DFT results

When chalcopyrite CuGaSe2 (space group I-42d) is calculated with PBEsol, the unit cell volume (16 atoms) is 344.4 Å³.